First-principles data

YAgSSe (Cmm2)
functional: WC
calculated smallest direct gap: 0.853 eV

Cu2O (Pn-3m), -1.5% uniaxial strain along [110]
functional: GGA-PBEsol
lowest optical phonon at the zone centre (negative if imaginary): 65.83 cm⁻¹

LaSc2N3 (P21/m)
functional: r²SCAN
density: 4.97 g/cm³
energy above competing phases: 80 meV/atom
cohesive energy: 6.28 eV/atom
states at Fermi level: 0.01 per eV per atom

Pm-3n V3Sn(111) on I4/mmm Pt2Si(101)
functional: r²SCAN+rVV10
work of separation: 4.19 J/m²
shortest distance across: 2.53 Å
contact potential: -1.01 eV

monoclinic CrMgF5 (C2/c), spins up-down-up-down
functional: LDA
largest spin moment on one atom: 2.648 μB
energy relative to the parallel start: 3.440 meV per Cr atom

monoclinic S2I2O11 (P21/c), self-trapped electron
functional: r²SCAN+rVV10
trapping energy: 1.00 eV
level below conduction band: 2.40 eV
distortion energy: 1.40 eV
hopping barrier: 0.44 eV

Y3Ni3In (Cmcm)
functional: r²SCAN
unscreened plasma energy of free electrons: 2.90 eV
least unscreened plasma energy over polarisations: 2.28 eV
lowest plasmon: 13.17 eV
plasmonic quality −ε1/ε2 at 633 nm: 0.19
sunlight absorbed by an opaque piece: 40 %
daylight through a 10 nm film: 26 %

tetragonal ordered In0.4Al0.6Sb (I-4m2), Te at the Sb position (site 2 of 3), 1 in 15
functional: r²SCAN
lattice constant a: 4.474 Å
lattice constant c: 31.87 Å
mean distance from the doped site to its 4 nearest neighbours: 2.850 Å
change in volume per atom: 0.895 %

monoclinic ordered GeSe0.25Te0.75 (Cm), -2.4% biaxial strain in the (001) plane
functional: SG4
volume: 24.1 Å³ per atom

tetragonal Ga2Ir2CoCrTi2 (P-4m2)
functional: r²SCAN
states at Fermi level with spin-orbit coupling: 0.14 per eV per atom

orthorhombic InAgLa2 (Pmm2)
functional: r²SCAN
mean Bader charge (La): 1.18 e
mean Bader charge (Ag): -1.18 e
mean Bader charge (In): -1.19 e

tetragonal Al14Zn3Ta2Ge (P4/nmm)
functional: r²SCAN
net magnetic moment: 0.00 μB per atom

monoclinic CaSrRb2Cl6 (P21/c)
functional: r²SCAN + SOC
valence spin splitting: 0.00 meV
valence spin splitting coefficient α: 0.00 eV Å
conduction spin splitting: 0.00 meV
conduction spin splitting coefficient α: 0.00 eV Å

monoclinic HfAs2O7 (C2/c)
functional: r²SCAN
distance to the next valence band: 0.00 eV

β-Si3N4, vacancy-O pair (v_N–O_N)
functional: r²SCAN
transition level above valence band (+2/0): 1.37 eV
transition level above valence band (0/-1): 3.40 eV

orthorhombic ScMnBa2Te5 (Cmc21)
functional: r²SCAN+rVV10
sizes of spin moments (with spin-orbit coupling, Mn): 4.07 μB
net spin moment (with spin-orbit coupling): 4.09 μB per formula unit

tetragonal TaGeSb (P4/nmm)
functional: r²SCAN
density of states within about 0.2 eV of the Fermi level: 0.272 states/eV per atom
Drude plasma energy (mean over directions): 2.477 eV
Drude plasma energy (in the basal plane): 2.627 eV
Drude plasma energy (along c): 2.144 eV
resistivity times mean free path, ρλ (mean over directions): 34.73 10⁻¹⁶ Ω m²
resistivity times mean free path, ρλ (in the basal plane): 29.73 10⁻¹⁶ Ω m²

amorphous Hf0.71Ti0.29O2
functional: r²SCAN+rVV10
remark: a learned potential made the glass
mean Born charge (Hf): 5.13 e
mean Born charge (O): -2.51 e
mean Born charge (Ti): 4.79 e

amorphous Mg70Ag15Cu15
functional: r²SCAN
remark: a learned potential made the glass
harmonic heat capacity (500 K): 0.570 J/(g K)
harmonic heat capacity (600 K): 0.574 J/(g K)

tetragonal RuGaSbO6 (P42nm), at 300 K
functional: r²SCAN
frequency below which heat is carried (50%): 96 cm-1
frequency below which heat is carried (90%): 221 cm-1

AlN, S-Ge pair (S_N–Ge_Al)
functional: HSE
transition level above valence band (+2/0): 3.88 eV
transition level below conduction band (+2/0): 1.72 eV
transition level above valence band (0/-1): 5.29 eV
transition level below conduction band (0/-1): 0.31 eV
transition level above valence band (-1/-2): 5.52 eV
transition level below conduction band (-1/-2): 0.08 eV

tetragonal Hg3SnSe4 (I-42m), Au at the Hg position (site 2 of 2), 1 in 12
functional: rev-vdW-DF2
remark: doubtful: it includes the strain energy of another functional's geometry
substitution energy: 0.39 eV

rhombohedral InSc2S (R3m)
functional: HSE
density of states within about 0.2 eV of the Fermi level: 0.386 states/eV per atom
mean Fermi velocity: 4.949 10⁵ m/s

trigonal RhCdIO6 (P-31c)
functional: r²SCAN + SOC
valence spin splitting: 0.00 meV
valence spin splitting coefficient α: 0.00 eV Å
conduction spin splitting: 0.00 meV
conduction spin splitting coefficient α: 0.00 eV Å